First-principles data

crystal, symmetry, system, functional, remark, result
Sr2IrO5(1 0 0), Pnma, "SrO2 (out of SrIrO2) termination above O, Ir (out of SrIrO2) and O, from the bulk band edges", DFT (r2SCAN), -, surface ionisation energy 5.06 eV
rock-salt NdN(100) covered by hexagonal Nb3Te4(10-10), -, -, r²SCAN+rVV10, -, minimum distance across the interface d_min 1.94 Å; interface dipole barrier 1.03 eV
LaCu2O4, C2/c, absolute temperature 300 K, DFT (r2SCAN), -, ω at 50% κ_ph accumulation (100 nm grains) 79 cm-1; ω at 90% κ_ph accumulation (100 nm grains) 205 cm-1
NaCl-type strontium monoxide, -, "Li(Sr), optimal growth conditions for forming the defect", r²SCAN with HSE06 band edges, further charges may be stable, charge-state +1 formation energy (E_F at the VB maximum) 2.24 eV; charge-state 0 formation energy (E_F at the VB maximum) 1.93 eV; charge-state -1 formation energy (E_F at the VB maximum) 2.89 eV